| formula | space group | system | theory | out-of-plane strain ε⊥ for the (110) orientation [%] |
|---|---|---|---|---|
| TiMo2Al2 | P4/mbm | -1.2% biaxial strain in the (110) plane | r2SCAN | 0.723 |